Calculations on the (001) surface of NbAu2 (I4/mmm) (12.1 Å film) with r²SCAN (remark: doubtful) yield a density of states within about 0.2 eV of the Fermi level of 0.758 states/eV per atom.